Simulation summary

Formula; Symmetry; Functional; Unit-cell volume [Å³]; Number of formula units Z; Volume per atom [Å³]
NbMo5N3; P3m1, no. 156; r²SCAN+SOC; 109.9; 1; 12.21